La2Fe4Co13 (space group R3m) | r2SCAN | unit-cell volume (hexagonal axes) 771.2 Å³ | number of formula units Z 3
Sc15K7S18 (space group P31m) | r²SCAN+rVV10 | unit-cell volume (Z = 1) 988.4 Å³
delta-Ni2Al3 | r2SCAN | unit-cell volume 67.59 Å³ | number of atoms in the cell 5 | volume per atom 13.52 Å³
CdLiRbSe2 (space group I-4m2) | HSE06 | unit-cell volume 274.8 Å³ | number of atoms in the cell 10
potassium trivanadate (KV3O8) (space group P21/m) | r2SCAN | unit-cell volume (24 atoms) 319.9 Å³
BiBa2I (space group P4/mmm) | r2SCAN | unit-cell volume 183.1 Å³ | number of formula units Z 1 | volume per atom 45.78 Å³
Ga2AlP2N (space group Cm) | PBEsol | unit-cell volume (12 atoms) 200.9 Å³
antifluorite distrontium silicide | PBEsol | unit-cell volume 427.0 Å³ | number of formula units Z 4